DFT-LDA gives MnS2 [#42] a cell volume V (12 atoms) of 179.0 Å³.

r2SCAN meta-GGA gives TiIrCu [#63] a unit-cell volume of 173.5 Å³ and a number of atoms in the cell of 12.

PBE+U gives K3Mn2CoF9 [P-1] a volume of the conventional unit cell of 460.8 Å³, a number of atoms in the cell of 30 and a volume per atom of 15.36 Å³.

r²SCAN+U predicts that MgV4O10 [#6] has a unit-cell volume (Z = 1) of 176.2 Å³ and a volume per atom of 11.75 Å³.

DFT (PBEsol) predicts that Sr2SnSb2 [#36] has a volume of the unit cell of 668.5 Å³, a number of formula units Z of 4 and a volume per atom of 33.43 Å³.

HSE06 hybrid DFT predicts that MgLiCuZn [F-43m] has a unit cell volume (16 atoms) of 248.6 Å³ and a volume per atom of 15.54 Å³.

PET-OMat-S (machine-learned potential) predicts that TaMnSi4 [#12] has a cell volume (12 atoms) of 159.1 Å³.

r2SCAN meta-GGA gives Ti5Co6Cu [#71] a cell volume V of 306.5 Å³ and a number of formula units Z of 2.

DFT (PBEsol) predicts that Mo7Cu [P4/mmm] has a unit cell volume of 119.7 Å³ and a number of formula units Z of 1.

PET-OMat-S (machine-learned potential) predicts that Ti2CuAl2 [#160] has a unit cell volume (hexagonal axes, Z = 3) of 238.7 Å³.

PET-OMAD-S (machine-learned potential) predicts that AuCuGe4P4 [#13] has a conventional cell volume of 359.3 Å³ and a number of atoms in the cell of 20.

PBE+D3(BJ) gives ScB7N8 [#44] a unit-cell volume (Z = 2) of 308.5 Å³.